* K₃B₆O₁₀Cl (space group R3m, rhombohedral): r²SCAN rms displacement of K along c at 298 K 0.136 Å, u_rms of K perpendicular to c at 298 K 0.130 Å, rms displacement of B along c at 298 K 0.093 Å, u_rms of B perpendicular to c at 298 K 0.076 Å, rms displacement of O along c at 298 K 0.117 Å, u_rms of O perpendicular to c at 298 K 0.087 Å
* Mg2Cd3Se5 (space group I-4m2), interstitial Se, in the growth that favours it most: r2SCAN+rVV10 with HSE06 band edges defect formation energy ΔHD,q (q = +2, EF = EV) 1.04 eV, defect formation energy ΔHD,q (q = +1, EF = EV) 1.12 eV, defect formation energy ΔHD,q (q = 0, EF = EV) 1.58 eV, defect formation energy ΔHD,q (q = -1, EF = EV) 4.31 eV, defect formation energy ΔHD,q (q = -2, EF = EV) 6.65 eV
* KNaNdTaO₅ (space group P4/nmm, tetragonal), Mn_Ta: r2SCAN with HSE06 band edges (remark: further charges may be stable) no. of unpaired e⁻ (charge +1) 1, no. of unpaired e⁻ (charge 0) 2, no. of unpaired e⁻ (charge -1) 3, no. of unpaired e⁻ (charge -2) 4
* GeSn₆C (space group P3m1, trigonal), (0001) plane strained biaxially by +1.2%: GFN1-xTB (tight binding) E_strain 1.872 meV/atom, direction-averaged in-plane stress σip (positive for tension) 0.991 GPa
* CdSiN₂ (space group Pna2₁, orthorhombic): AMSET without the carriers' screening of phonons (r2SCAN's bands fitted to HSE06's, with spin-orbit coupling) POP share of the total electron scattering rate at 900 K (pure crystal) 97 %, thermoelectric power factor (PF) anisotropy ratio, best/worst axis, with electron doping optimised for the best axis (AMSET, T = 900 K) 1.4, AMSET-calculated best-axis power factor (PF) at 900 K, maximized over electron concentration 4.5 μW/(cm K²), AMSET n-type conductivity at 900 K for n = 10¹⁹ cm⁻³ 30 S/cm, electron mobility at n = 10¹⁹ cm⁻³ and 900 K (AMSET) 19 cm2/V·s
* CuGaSn (space group R-3m, rhombohedral): r²SCAN width of the energy range where the principal components of Re ε differ in sign 0.00 eV, avg. Im ε_inter for λ from 800 to 2500 nm 22
* Bi3AsTe6 (space group R3m): r2SCAN+rVV10 F_vib(50 K) 14 meV/atom, F_vib(100 K) 5 meV/atom, F_vib(200 K) -30 meV/atom, F_vib(298 K) -76 meV/atom, F_vib(600 K) -261 meV/atom, F_vib(1000 K) -568 meV/atom
* Hf₂ON₂ (space group P2/c, monoclinic): r²SCAN formation energy from the elements -2.4 eV per atom